{"formula": "monoclinic S3Zr2", "sg": "C2/m", "xc": "r2SCAN", "bulk modulus K [GPa]": 84}
{"formula": "BaRhAs", "sg": "P213", "xc": "r²SCAN+rVV10", "bulk modulus K [GPa]": 80}
{"formula": "BaMg13", "sg": "Fm-3c", "xc": "r2SCAN", "bulk modulus K [GPa]": 34}
{"formula": "Al4PAs2Sb", "sg": "P-4m2", "xc": "PET-OMAD-S (machine-learned potential)", "bulk modulus K [GPa]": 65}
{"formula": "tetragonal Au2Si2Yb", "sg": "I4/mmm", "xc": "r2SCAN", "bulk modulus K [GPa]": 112}
{"formula": "rhombohedral AuFeO2", "sg": "R-3m", "xc": "r²SCAN+U", "bulk modulus K [GPa]": 165}
{"formula": "VSi15N32", "sg": "R-3", "xc": "r2SCAN", "bulk modulus K [GPa]": 344}
{"formula": "orthorhombic ClLuO3Se", "sg": "Pnma", "xc": "r2SCAN", "bulk modulus K [GPa]": 48}